Simulation summary

Crystal & Space group & Case & Theory & Remark & Result \\
\hline
SnS(100)/BeTe(110) interface & - & - & r²SCAN+rVV10 with HSE06 band edges & - & valence-band offset (SnS minus BeTe) 0.62 eV; conduction-band offset (SnS minus BeTe) -0.54 eV \\
KCo2S2 & I4/mmm & - & r2SCAN & - & unscreened plasma frequency 2.07 eV; Fermi velocity v_F (rms) 2.90 ×10⁵ m/s; electrical resistivity times electron MFP 35.7 ×10⁻¹⁶ Ω m²; minimum plasma frequency 0.08 eV; maximum Drude plasma frequency 2.54 eV; ρ × λ (best axis) 23.8 ×10⁻¹⁶ Ω m² \\
Al2Si8C9O & P21 & - & r²SCAN+rVV10 & - & average volume per atom 10.5 A^3/atom \\
Rh(111)/CaAgP(10-10) stack & - & - & r²SCAN+rVV10 & this method failed a lab check: work of separation & interfacial work of separation 3.14 J m⁻² \\
BaAcGa3O7 & Cmm2 & - & r2SCAN & - & occupation n_6d per Ac atom 1.0; occupied Ac 6d band center relative to the valence band maximum -2.01 eV; occupation n_5f per Ac atom 0.4; occupied Ac 5f band center relative to the valence band maximum -1.72 eV; occupation n_2p per O atom 5.0; occupied O 2p band center relative to the valence band maximum -1.59 eV \\
tetragonal LiRuCl2F4 & P-421m, no. 113 & - & r²SCAN+rVV10 & - & ΔH_f -1.94 eV per atom \\
1T-HfSe2 & P-3m1 & self-trapped hole & r²SCAN+rVV10 & no self-trapped carrier was found & stabilisation energy of the self-trapped state 0.00 eV \\
TiV2Mo2 & Cmcm & - & r2SCAN & - & saturation magnetisation μ_0M_s 0.041 T; spin polarisation at the Fermi level 2 % \\
SrCaZnP2 & Cmc21 & Sr vacancy, in the growth that favours it most & r²SCAN with HSE06 band edges & - & formation energy at the VBM for charge state +3 3.18 eV; formation energy at the VBM for charge state +2 2.91 eV; formation energy at the VBM for charge state +1 3.76 eV; formation energy at the VBM for charge state 0 2.89 eV; formation energy at the VBM for charge state -2 3.28 eV \\
orthorhombic Ba2SnSb2 & Cmc21, no. 36 & - & r²SCAN+rVV10 & - & electric field gradient (EFG) V_zz at tin nuclei -13.9 ×10²¹ V/m²; Sn-site field-gradient asymmetry parameter 0.04 \\
triclinic LiPtH2F8 & P-1, no. 2 & - & HSE06 & - & theoretical energy gap 1.85 eV \\
monoclinic La5Ni2Cu5 & C2/m, no. 12 & - & r2SCAN & - & electric field gradient (EFG) V_zz at nickel nuclei 5.24 ×10²¹ V/m²; Ni-site field-gradient asymmetry parameter 0.40; Ni quadrupolar coupling constant C_Q (absolute value) 20.5 MHz; position of the highest-frequency peak in the nickel NQR spectrum 10.5 MHz \\
hexagonal Re4CN & P-6m2, no. 187 & - & r²SCAN, with independent particles & - & film extinction coefficient at 365 nm 2.64; n (film, λ = 365 nm) 4.20 \\
C8H12I2 & C2/c & - & r²SCAN+rVV10 & - & dE_g/dP -114 meV/GPa; theoretical derivative of the band gap with respect to ln V 1.02 eV; theoretical volume deformation potential of the minimum direct band gap 0.49 eV; modulus of hydrostatic compression 9.0 GPa \\
tetragonal HfCuSiAs & P4/nmm, no. 129 & compare: mixture & BEEF-vdW & - & formation energy calculated with the BEEF-vdW functional -0.488 eV per atom; formation energy uncertainty from the BEEF-vdW ensemble 0.130 eV per atom; spread of ΔE = E − E(competing-phase mixture) 71 meV atom⁻¹; share of ensemble functionals that energetically favor it over the mixture of competing phases 58 % \\
hexagonal Ga2TeSe & P-6m2, no. 187 & +2.4% uniaxial strain along [11-20] & r²SCAN+D3(BJ) & - & lowest optical-branch frequency at the BZ center (negative for an imaginary mode) 17.30 cm⁻¹ \\
monoclinic NaTlNpS3 & P21/m, no. 11 & - & r²SCAN+rVV10 & - & hole eff. mass (a direction) 0.60 m_e; hole effective mass along b 1.2 m_e \\
triclinic C24H32FeN8O4 & P-1, no. 2 & - & r²SCAN+rVV10 & - & H–C nearest-neighbor distance 1.09 Å; N–C nearest-neighbor distance 1.17 Å; C–O nearest-neighbor distance 1.23 Å; shortest C–C distance 1.38 Å; N–Fe nearest-neighbor distance 2.06 Å \\
YH2(111)/NbIr3(111) stack & - & - & r²SCAN+rVV10 & - & interfacial work of separation 2.89 J m⁻²; minimum distance across the interface d_min 1.71 Å; work function difference (YH2 minus NbIr3) -2.35 eV \\
monoclinic Ge3C & C2/m, no. 12 & - & PET-OMAD-S (machine-learned potential) & - & B_0 102 GPa \\
tetragonal Ba2Pd4InSb3 & P-4m2, no. 115 & - & r2SCAN & - & reflectance trough wavelength 480 nm; reflectance at the dip 24 % \\
MgP4 & P-1 & Pb substituting for P (4-fold site), 1 in 24 & LDA & doubtful: it includes the strain energy of another functional's geometry & energy of substitution 1.97 eV \\
HfSnSb & P4/nmm & - & r2SCAN & - & occupation n_5d per Hf atom 3.2; normalized first moment of the occupied Hf 5d projected density of states about E_F -2.10 eV; occupation n_5s per Sn atom 1.3; normalized first moment of the occupied Sn 5s projected density of states about E_F -7.73 eV; occupation n_5p per Sn atom 2.7; occupation n_5s per Sb atom 1.6 \\
trigonal Cs3SrMn2F9 & P-3m1, no. 164 & - & r²SCAN+U & - & distance to the convex hull 11 meV atom⁻¹; ρ_calc 4.78 g/cm3 \\